According to r2SCAN, the point defect V_Te^× (next to 3 Hg and 1 Zn) in HgSTe2Zn2 (space group No. 156) (24-atom cell, from the pure elements) has an E_f of 0.97 eV.

At the r2SCAN level, the point defect V_O^× in LaMnNb15O48Sr7 (space group No. 1) (O-rich) shows an E_f of 3.23 eV.

At the PBEsol level, the point defect Tl_Cs^× in CsF4MgTl (space group No. 107) (35-atom cell, from the pure elements) shows an E_f of 2.27 eV.

At the r2SCAN level, the point defect V_Hf^× in CGaHf2 (space group No. 166) (28-atom cell, from the pure elements) shows an E_f of 5.14 eV.

At the rVV10 level, the point defect Se_Pt^× (next to 6 Se) in Pt2SSe7Sn2 (space group No. 1) (36-atom cell, from the pure elements) shows an E_f of 1.69 eV.

According to r2SCAN, the point defect V_O^× in pyrochlore La2O7Sn2 (site 48f at 0.42 0.12 0.12, O-rich) has an E_f of 4.77 eV.

At the HSE06 level, the point defect V_Ga^× in Ga3IrTa2 (space group No. 194) (36-atom cell, from the pure elements) (remark: doubtful: it includes the strain energy of another functional's geometry) shows an E_f of 1.63 eV.

According to r2SCAN, a neutral O vacancy in GeSiO4 (space group P3121) (site 6c at 0.11 0.7 0.28, O-rich) has an E_f of 4.31 eV.

According to PET-OMAD-S (machine-learned potential), the point defect Sb_Pd^× (11-fold site) in BaPd6Sb4 (space group No. 187) (33-atom cell, from the pure elements) has an E_f of 1.71 eV.

According to PET-OMat-S (machine-learned potential), the point defect V_Ga^× (site 3 of 4) in As5Ga6P (space group No. 146) (24-atom cell, from the pure elements) has an E_f of 3.21 eV.

At the r2SCAN+rVV10 level, a neutral Cu vacancy in RbCu2TaTe4 (space group Ama2) (Cu-rich) shows an E_f of 0.99 eV.

According to r2SCAN, the point defect V_O^× (next to 2 Fe) in Ba3Fe2MgO9 (space group No. 164) (30-atom cell, from the pure elements) has an E_f of 0.78 eV.

According to r2SCAN, a neutral S vacancy in CuAu-ordered CuInS2 (space group P-4m2) (S-rich) has an E_f of 2.18 eV.

At the TM level, the point defect H_i^× in Cu3KNa2P2 (space group No. 166) (32-atom cell, from the pure elements) (remark: doubtful: it includes the strain energy of another functional's geometry) shows an E_f of 0.65 eV.

At the LDA level, the point defect V_K^× (site 2 of 2) in α-Br4K2Zn (28-atom cell, from the pure elements) (remark: doubtful: it includes the strain energy of another functional's geometry) shows an E_f of 4.79 eV.

According to r2SCAN, the point defect V_Si^× in GaRh4Si3Y2 (space group No. 115) (site 1d at 0 0 0.5, Si-rich) has an E_f of 1.77 eV.

According to PBEsol, the point defect Ni_i^× in alpha-K3NiO2 (24-atom cell, from the pure elements) has an E_f of 1.26 eV.